Calculated properties

Within r²SCAN, harmonic, at constant volume, SrLa₂Mn₆Ge₆ (I4/mmm) is found to have a r²SCAN-calculated harmonic lattice heat capacity C_v at 298 K of 356 J/(mol K).
Within DFT-r2SCAN, triiron aluminide (Fe₃Al) (I4/mmm) is found to have a ΔE_hull of 30 meV per atom, an E_coh of 4.55 eV/atom, a N(E_F) of 0.51 per eV per atom, a Sommerfeld constant without mass enhancement of 4.84 mJ/(mol K²) and a ρ of 6.64 g cm⁻³. Measurements on Fe3Al (Fm-3m) find a density of 6.7 g/cm³.
Within DFT-r2SCAN, Pd5Pt7 (C2/m) is found to have a ΔE_hull of 34 meV per atom, an E_coh of 5.03 eV/atom, a N(E_F) of 1.38 per eV per atom, a Sommerfeld constant without mass enhancement of 39.1 mJ/(mol K²), a ρ of 17.3 g cm⁻³ and an E_form (SOC) of -0.009 eV/atom.
Within DFT-r2SCAN, Ti₂TaMo₂ (R3̄m) is found to have a ΔE_hull of 0.0 meV per atom, an E_coh of 5.85 eV/atom, a N(E_F) of 1.10 per eV per atom, a Sommerfeld constant without mass enhancement of 12.95 mJ/(mol K²), a ρ of 9.48 g cm⁻³ and an E_form (SOC) of -0.137 eV/atom.
Within DFT-r2SCAN, Th2Al2C3 (Pnnm) is found to have a ΔE_hull of 0.0 meV per atom, an E_coh of 6.44 eV/atom, a N(E_F) of 0.06 per eV per atom, a Sommerfeld constant without mass enhancement of 0.98 mJ/(mol K²), a ρ of 8.32 g cm⁻³ and an E_form (SOC) of -0.458 eV/atom.
Ca2PdGa6 (C2/m) was studied in DFT-r2SCAN, where its ΔE_hull equals 67 meV per atom, its E_coh equals 3.32 eV/atom, its N(E_F) equals 0.32 per eV per atom, its Sommerfeld constant without mass enhancement equals 6.66 mJ/(mol K²) and its ρ equals 5.84 g cm⁻³.
Within DFT-r2SCAN, lutetium metaphosphate (LuP₃O₉) (Cc) is found to have an entropy of lattice vibrations at 50 K of 22 J/(mol K), an entropy of lattice vibrations at 100 K of 66 J/(mol K), an entropy of lattice vibrations at 200 K of 152 J/(mol K), an entropy of lattice vibrations at 298 K of 224 J/(mol K), an entropy of lattice vibrations at 600 K of 393 J/(mol K) and an entropy of lattice vibrations at 1000 K of 541 J/(mol K).
Au8Al3 (R-3c) was studied in DFT-r2SCAN, where its ΔE_hull equals 0.0 meV per atom, its E_coh equals 3.74 eV/atom, its N(E_F) equals 0.17 per eV per atom, its Sommerfeld constant without mass enhancement equals 4.3 mJ/(mol K²), its ρ equals 14.93 g cm⁻³ and its E_form (SOC) equals -0.287 eV/atom.
Within DFT-r2SCAN, Ca₃Pd₃Zn (Cmcm) is found to have a ΔE_hull of 2 meV per atom, an E_coh of 3.55 eV/atom, a N(E_F) of 0.35 per eV per atom, a Sommerfeld constant without mass enhancement of 5.81 mJ/(mol K²) and a ρ of 5.45 g cm⁻³.
Within DFT-r2SCAN, Y2RuF2 (I4/mmm) is found to have a ΔE_hull of 70 meV per atom, an E_coh of 5.73 eV/atom, a N(E_F) of 0.21 per eV per atom, a Sommerfeld constant without mass enhancement of 2.45 mJ/(mol K²) and a ρ of 6.48 g cm⁻³.
Within DFT-PBEsol, hexagonal close-packed elemental ruthenium (Ru) is found to have an entropy at 298.15 K of 27.45 J/(mol K). Experiment gives Ru (P63/mmc) a standard entropy of 28.53 J/(mol K) (hcp, 298 K).
Pd₂CuAg₅ (Pbam) was studied in DFT-r2SCAN, where its ΔE_hull equals 40 meV per atom, its E_coh equals 3.35 eV/atom, its N(E_F) equals 0.31 per eV per atom, its Sommerfeld constant without mass enhancement equals 5.92 mJ/(mol K²) and its ρ equals 10.63 g cm⁻³.